formula  space group  functional  remark  net magnetic moment [μB per formula unit]
orthorhombic HfNbRu₂  Pmma  r2SCAN meta-GGA  -  0.33
Fe2PtNi  P2/m  r2SCAN meta-GGA  another spin order may be lower  7.03